Task: estimate the an optimally tuned hybrid (PBE-based, with a spin-orbit correction) result for hexagonal PbBe4TiO7 (lead beryllium titanium oxide) in P6_3mc, no. 186.
Answer: computed excess of the least direct gap over the band gap, by the optimally tuned hybrid 0.00 eV

Task: estimate the an optimally tuned hybrid (PBE-based, with a spin-orbit correction) result for triclinic Ag2CdZn3Ga2S8 in P1, no. 1.
Answer: computed excess of the least direct gap over the band gap, by the optimally tuned hybrid 0.00 eV

Q: What does an optimally tuned hybrid (PBE-based, with a spin-orbit correction) give for trigonal SrZn2N2 (strontium zinc nitride) in P-3m1, no. 164?
A: The computed excess of the least direct gap over the band gap, by the optimally tuned hybrid is 0.00 eV.